{"formula": "Cu5Au", "sg": "P4/mmm, #123", "xc": "r²SCAN", "V/N [Å^3/atom]": 13}
{"formula": "TlCo2SbCl8", "sg": "C2/m, #12", "xc": "r2SCAN+U+rVV10", "V/N [Å^3/atom]": 28}